First-principles data

AlAs3B2 in No. 38 was studied in rVV10, where its cell volume equals 516.4 Å³ and its number of atoms in the cell equals 24. Within HSE06, Cu2LiSe4Ta in No. 111 is found to have a cell volume V (8 atoms) of 207.1 Å³ and a volume per atom of 25.89 Å³. BaSnZr6 in No. 63 was studied in r2SCAN, where its volume of the unit cell equals 870.4 Å³ and its number of atoms in the cell equals 32. Within r2SCAN+rVV10, BiTl3 in No. 194 is found to have a unit cell volume (8 atoms) of 245.6 Å³. Within rev-vdW-DF2, Xe in No. 194 is found to have a unit-cell volume (2 atoms) of 119.7 Å³. FeNi4Y in No. 65 was studied in PBEsol, where its cell volume V equals 159.2 Å³, its number of formula units Z equals 2 and its volume per atom equals 13.27 Å³. Au8O3S in No. 111 was studied in PET-OMat-S (machine-learned potential), where its cell volume (12 atoms) equals 234.8 Å³. Within r2SCAN, Cu3Ni7 in No. 166 is found to have a unit cell volume (hexagonal axes, Z = 3) of 323.1 Å³ and a volume per atom of 10.77 Å³. Within LDA, ordered Ge0.5Si0.5O2 in No. 65 is found to have a volume of the unit cell (12 atoms) of 100.7 Å³. AlLiSi in No. 129 was studied in PBEsol, where its volume of the conventional unit cell (Z = 2) equals 104.6 Å³. Within EAM (force field), Au2Pt in No. 164 is found to have a cell volume of 49.18 Å³ and a number of atoms in the cell of 3. Cu4InLu in No. 216 was studied in HISS, where its conventional cell volume (24 atoms) equals 368.8 Å³.